DFT results

formula, space group, case, theory, remark, result
SrZr(AsO₄)₂, #12, holes, HSE06 with spin–orbit coupling, -, thermoelectric power at 600 K and a carrier density of 1e+18 cm⁻³ 800 μV/K; thermoelectric power at 600 K and a carrier density of 1e+19 cm⁻³ 601 μV/K; thermoelectric power at 600 K and a carrier density of 1e+20 cm⁻³ 403 μV/K; thermoelectric power at 600 K and a carrier density of 1e+21 cm⁻³ 202 μV/K
MgSn(SO₄)₂, #12, electrons, r2SCAN with spin–orbit coupling, -, thermoelectric power at 600 K and a carrier density of 1e+18 cm⁻³ -722 μV/K; thermoelectric power at 600 K and a carrier density of 1e+19 cm⁻³ -523 μV/K; thermoelectric power at 600 K and a carrier density of 1e+20 cm⁻³ -327 μV/K; thermoelectric power at 600 K and a carrier density of 1e+21 cm⁻³ -143 μV/K
InCl3, C2/m, holes, r2SCAN with spin–orbit coupling, -, thermoelectric power at 600 K and a carrier density of 1e+18 cm⁻³ 820 μV/K; thermoelectric power at 600 K and a carrier density of 1e+19 cm⁻³ 622 μV/K; thermoelectric power at 600 K and a carrier density of 1e+20 cm⁻³ 424 μV/K; thermoelectric power at 600 K and a carrier density of 1e+21 cm⁻³ 232 μV/K
Pb₂PdBr₆, #14, holes, r2SCAN with spin–orbit coupling, "The undoped crystal's own electrons and holes change the coefficient by 10 μV/K or more up to 10¹⁸ per cm³ at 900 K, and the second set's often at heavier doping and lower temperature too. Those values hang on the gap, and on giving electrons and holes the same relaxation time. r2SCAN usually makes a gap too narrow. HSE06 gives these bands a gap of 2.34 eV", thermoelectric power at 600 K and a carrier density of 1e+18 cm⁻³ 739 μV/K; thermoelectric power at 600 K and a carrier density of 1e+19 cm⁻³ 541 μV/K; thermoelectric power at 600 K and a carrier density of 1e+20 cm⁻³ 342 μV/K; thermoelectric power at 600 K and a carrier density of 1e+21 cm⁻³ 137 μV/K
K₂H₇P₃O₉, #2, electrons, HSE06 with spin–orbit coupling, -, thermoelectric power at 600 K and a carrier density of 1e+18 cm⁻³ -716 μV/K; thermoelectric power at 600 K and a carrier density of 1e+19 cm⁻³ -518 μV/K; thermoelectric power at 600 K and a carrier density of 1e+20 cm⁻³ -318 μV/K; thermoelectric power at 600 K and a carrier density of 1e+21 cm⁻³ -113 μV/K
CuInTiS₄, #74, holes, HSE06 with spin–orbit coupling, -, thermoelectric power at 600 K and a carrier density of 1e+18 cm⁻³ 561 μV/K; thermoelectric power at 600 K and a carrier density of 1e+19 cm⁻³ 418 μV/K; thermoelectric power at 600 K and a carrier density of 1e+20 cm⁻³ 248 μV/K; thermoelectric power at 600 K and a carrier density of 1e+21 cm⁻³ 128 μV/K
Hg2TeO3, Pma2, electrons, r2SCAN with spin–orbit coupling, -, thermoelectric power at 600 K and a carrier density of 1e+18 cm⁻³ -553 μV/K; thermoelectric power at 600 K and a carrier density of 1e+19 cm⁻³ -358 μV/K; thermoelectric power at 600 K and a carrier density of 1e+20 cm⁻³ -188 μV/K; thermoelectric power at 600 K and a carrier density of 1e+21 cm⁻³ -103 μV/K
WO2(TeO3), Cc, electrons, HSE06 with spin–orbit coupling, -, thermoelectric power at 600 K and a carrier density of 1e+18 cm⁻³ -774 μV/K; thermoelectric power at 600 K and a carrier density of 1e+19 cm⁻³ -576 μV/K; thermoelectric power at 600 K and a carrier density of 1e+20 cm⁻³ -379 μV/K; thermoelectric power at 600 K and a carrier density of 1e+21 cm⁻³ -185 μV/K
ordered W₀.₇₅Mo₀.₂₅Te₀.₅Se₁.₅, #187, holes, r2SCAN with spin–orbit coupling, "The undoped crystal's own electrons and holes change the coefficient by 10 μV/K or more up to 10¹⁸ per cm³ at 600 K and up to 10¹⁹ at 900 K, and the second set's often at heavier doping and lower temperature too. Those values, of which some even have their sign reversed, hang on the gap, and on giving electrons and holes the same relaxation time. r2SCAN usually makes a gap too narrow. HSE06 gives these bands a gap of 1.08 eV", thermoelectric power at 600 K and a carrier density of 1e+18 cm⁻³ 622 μV/K; thermoelectric power at 600 K and a carrier density of 1e+19 cm⁻³ 457 μV/K; thermoelectric power at 600 K and a carrier density of 1e+20 cm⁻³ 258 μV/K; thermoelectric power at 600 K and a carrier density of 1e+21 cm⁻³ 73 μV/K
InGa₂As₃, #9, holes, r2SCAN with spin–orbit coupling, "The undoped crystal's own electrons and holes change the coefficient by 10 μV/K or more up to 10¹⁸ per cm³ at 900 K, and the second set's often at heavier doping and lower temperature too. Those values hang on the gap, and on giving electrons and holes the same relaxation time. r2SCAN usually makes a gap too narrow. HSE06 gives these bands a gap of 0.91 eV", thermoelectric power at 600 K and a carrier density of 1e+18 cm⁻³ 546 μV/K; thermoelectric power at 600 K and a carrier density of 1e+19 cm⁻³ 357 μV/K; thermoelectric power at 600 K and a carrier density of 1e+20 cm⁻³ 182 μV/K; thermoelectric power at 600 K and a carrier density of 1e+21 cm⁻³ 75 μV/K
Ca2AgScTe4, P2/m, holes, HSE06 with spin–orbit coupling, -, thermoelectric power at 600 K and a carrier density of 1e+18 cm⁻³ 524 μV/K; thermoelectric power at 600 K and a carrier density of 1e+19 cm⁻³ 330 μV/K; thermoelectric power at 600 K and a carrier density of 1e+20 cm⁻³ 157 μV/K; thermoelectric power at 600 K and a carrier density of 1e+21 cm⁻³ 63 μV/K
Sr₂SnTe₃, #71, electrons, HSE06 with spin–orbit coupling, -, thermoelectric power at 600 K and a carrier density of 1e+18 cm⁻³ -568 μV/K; thermoelectric power at 600 K and a carrier density of 1e+19 cm⁻³ -371 μV/K; thermoelectric power at 600 K and a carrier density of 1e+20 cm⁻³ -182 μV/K; thermoelectric power at 600 K and a carrier density of 1e+21 cm⁻³ -42 μV/K
LuBi₃O₆, #148, holes, HSE06 with spin–orbit coupling, -, thermoelectric power at 600 K and a carrier density of 1e+18 cm⁻³ 733 μV/K; thermoelectric power at 600 K and a carrier density of 1e+19 cm⁻³ 535 μV/K; thermoelectric power at 600 K and a carrier density of 1e+20 cm⁻³ 337 μV/K; thermoelectric power at 600 K and a carrier density of 1e+21 cm⁻³ 144 μV/K
SrGaNbO₅, #15, holes, HSE06 with spin–orbit coupling, -, thermoelectric power at 600 K and a carrier density of 1e+18 cm⁻³ 772 μV/K; thermoelectric power at 600 K and a carrier density of 1e+19 cm⁻³ 574 μV/K; thermoelectric power at 600 K and a carrier density of 1e+20 cm⁻³ 376 μV/K; thermoelectric power at 600 K and a carrier density of 1e+21 cm⁻³ 182 μV/K
CaZnO₂, #152, electrons, r2SCAN with spin–orbit coupling, -, thermoelectric power at 600 K and a carrier density of 1e+18 cm⁻³ -466 μV/K; thermoelectric power at 600 K and a carrier density of 1e+19 cm⁻³ -272 μV/K; thermoelectric power at 600 K and a carrier density of 1e+20 cm⁻³ -106 μV/K
monoclinic ZnWO₄, -, electrons, HSE06 with spin–orbit coupling, -, thermoelectric power at 600 K and a carrier density of 1e+18 cm⁻³ -647 μV/K; thermoelectric power at 600 K and a carrier density of 1e+19 cm⁻³ -449 μV/K; thermoelectric power at 600 K and a carrier density of 1e+20 cm⁻³ -257 μV/K; thermoelectric power at 600 K and a carrier density of 1e+21 cm⁻³ -104 μV/K